Au5Cs8At (I-4, #82) | DFT-r2SCAN | electron occupation of the 5p subshell per cesium atom 6.0 | centroid of the occupied Cs 5p PDOS (E_F = 0) -10.90 eV | electron occupation of the 5d subshell per gold atom 10 | centroid of the occupied Au 5d PDOS (E_F = 0) -4.27 eV | electron occupation of the 6p subshell per astatine atom 5.7 | centroid of the occupied At 6p PDOS (E_F = 0) -4.34 eV
Ru5CrNb6 (Cmmm, #65) | DFT-r2SCAN | electron occupation of the 4d subshell per niobium atom 4.1 | centroid of the occupied Nb 4d PDOS (E_F = 0) -3.33 eV | electron occupation of the 3d subshell per chromium atom 5.2 | centroid of the occupied Cr 3d PDOS (E_F = 0) -2.07 eV | electron occupation of the 4d subshell per ruthenium atom 7.2 | centroid of the occupied Ru 4d PDOS (E_F = 0) -3.54 eV
K2PbS2O8 (R-3m, #166) | DFT-r2SCAN | electron occupation of the 3p subshell per sulfur atom 1.2 | S 3p-band center vs. VBM (occupied states) -5.99 eV | electron occupation of the 2p subshell per oxygen atom 4.9 | O 2p-band center vs. VBM (occupied states) -2.75 eV
Ir4NiLa2As3 (P-4m2, #115) | DFT-r2SCAN | electron occupation of the 5d subshell per iridium atom 7.9 | centroid of the occupied Ir 5d PDOS (E_F = 0) -3.26 eV | electron occupation of the 4s subshell per arsenic atom 1.5 | centroid of the occupied As 4s PDOS (E_F = 0) -12.45 eV | electron occupation of the 4p subshell per arsenic atom 3.5 | centroid of the occupied As 4p PDOS (E_F = 0) -5.02 eV
La5Sn2Si2 (Cmce) | DFT-r2SCAN | electron occupation of the 5d subshell per lanthanum atom 2.0 | centroid of the occupied La 5d PDOS (E_F = 0) -1.80 eV | electron occupation of the 4f subshell per lanthanum atom 0.1 | centroid of the occupied La 4f PDOS (E_F = 0) -1.19 eV | electron occupation of the 5s subshell per tin atom 1.4 | centroid of the occupied Sn 5s PDOS (E_F = 0) -6.84 eV
AlCuTi2 (P4/mmm, #123) | DFT-r2SCAN | electron occupation of the 3d subshell per titanium atom 3.0 | centroid of the occupied Ti 3d PDOS (E_F = 0) -1.61 eV | electron occupation of the 3d subshell per copper atom 9.6 | centroid of the occupied Cu 3d PDOS (E_F = 0) -3.34 eV | electron occupation of the 3p subshell per aluminum atom 2.6 | centroid of the occupied Al 3p PDOS (E_F = 0) -2.77 eV
ZnSr2Si (Amm2, #38) | DFT-r2SCAN | electron occupation of the 3d subshell per zinc atom 10 | centroid of the occupied Zn 3d PDOS (E_F = 0) -7.18 eV | electron occupation of the 3p subshell per silicon atom 4.2 | centroid of the occupied Si 3p PDOS (E_F = 0) -1.53 eV
SrGeRuO5 (C2/c, #15) | DFT-r2SCAN | electron occupation of the 4s subshell per germanium atom 0.5 | Ge 4s-band center vs. VBM (occupied states) -8.63 eV | electron occupation of the 4p subshell per germanium atom 1.0 | Ge 4p-band center vs. VBM (occupied states) -5.56 eV | electron occupation of the 4d subshell per ruthenium atom 5.9 | Ru 4d-band center vs. VBM (occupied states) -3.51 eV
Sn5Ir3La2 (Cmc21, #36) | DFT-r2SCAN | electron occupation of the 5d subshell per lanthanum atom 2.3 | centroid of the occupied La 5d PDOS (E_F = 0) -2.72 eV | electron occupation of the 4f subshell per lanthanum atom 0.2 | centroid of the occupied La 4f PDOS (E_F = 0) -1.74 eV | electron occupation of the 5d subshell per iridium atom 8.1 | centroid of the occupied Ir 5d PDOS (E_F = 0) -2.49 eV
NiNbTi2 (P4/mmm, #123) | DFT-r2SCAN | electron occupation of the 3d subshell per titanium atom 2.9 | centroid of the occupied Ti 3d PDOS (E_F = 0) -1.78 eV | electron occupation of the 4d subshell per niobium atom 4.5 | centroid of the occupied Nb 4d PDOS (E_F = 0) -1.82 eV | electron occupation of the 3d subshell per nickel atom 8.8 | centroid of the occupied Ni 3d PDOS (E_F = 0) -2.45 eV
Y3CoZn (P-1) | DFT-r2SCAN | electron occupation of the 4d subshell per yttrium atom 2.2 | centroid of the occupied Y 4d PDOS (E_F = 0) -1.48 eV | electron occupation of the 3d subshell per cobalt atom 7.9 | centroid of the occupied Co 3d PDOS (E_F = 0) -2.12 eV | electron occupation of the 3d subshell per zinc atom 9.9 | centroid of the occupied Zn 3d PDOS (E_F = 0) -7.09 eV
IrNiSi2 (Pmc21, #26) | DFT-r2SCAN | electron occupation of the 3d subshell per nickel atom 8.9 | centroid of the occupied Ni 3d PDOS (E_F = 0) -2.74 eV | electron occupation of the 5d subshell per iridium atom 8.1 | centroid of the occupied Ir 5d PDOS (E_F = 0) -3.76 eV | electron occupation of the 3p subshell per silicon atom 2.8 | centroid of the occupied Si 3p PDOS (E_F = 0) -4.69 eV